amorphous Zn54Ga29Al17 oxide; r2SCAN+rVV10 (remark: a learned potential made the glass); high-frequency dielectric constant 3.62; static dielectric constant 11.5
Rh10GeAs4 [R-3m]; r²SCAN; bare intraband plasma frequency ħω_p 6.16 eV; lowest principal unscreened plasma frequency 5.93 eV; lowest bulk plasmon energy 21.82 eV; solar absorptance of an opaque sample 40 %; luminous transmittance of a 10 nm thick film 28 %; bandwidth of hyperbolic dispersion 0.00 eV
AuClCs₃I₂K [Pm, No. 6]; HSE06; calculated Eg 3.93 eV
InSn [P2₁/m, No. 11]; r²SCAN; reflectivity (450 nm) 86 %; reflectivity (550 nm) 86 %; reflectivity (633 nm) 85 %; reflectivity (650 nm) 85 %
Bi₂La [Cmmm, No. 65]; r2SCAN+rVV10; imaginary part of the interband dielectric function at 3 eV 15; imaginary part of the interband dielectric function at 5 eV 7.6
Nb₈O₁₄Sr [Pbam, No. 55], (1 1 0) surface plane, Nb-terminated, with 2 O beneath, from the bulk band edges; HSE06; surface IP 4.84 eV
FePd [Pm3̄m, No. 221]; MEAM (force field) (remark: not the ground state); atomic volume 13.1 Å3/atom
ThCu2P2 [P-3m1], bands: hse06, direction: fastest, kelvin: 300, field: 100, length: 50, screening: 0.04; ensemble Monte Carlo (on r2SCAN's valleys corrected by HSE06, with an input set by hand) (remark: with an input chosen by hand); μe along the field (Monte Carlo) 740 cm²/Vs
Sr2YZrAs4 [P2/m]; r2SCAN+rVV10; Fermi-level density of states 0.35 per eV per atom
As₄Ca₃P₂Sr₃ [P6̄2m, No. 189]; r2SCAN+rVV10; rms thermal displacement of P atoms parallel to c at 298 K 0.091 Å; rms displacement of P perpendicular to c at 298 K 0.097 Å
MnB [I41/amd]; r²SCAN; EFG Vzz (Mn) 1.61 ×10²¹ V/m²; EFG asymmetry parameter η at the Mn site 0.69; magnitude of CQ(Mn) 12.8 MHz; highest-frequency Mn NQR line 3.57 MHz; EFG Vzz (B) 0.08 ×10²¹ V/m²; EFG asymmetry parameter η at the B site 0.84
Ag₄InZn₈ [Pmm2, No. 25]; r²SCAN; EFG Vzz (In) 9.54 ×10²¹ V/m²; EFG asymmetry parameter η at the In site 0.32; magnitude of CQ(In) 178 MHz; highest-frequency In NQR line 29.4 MHz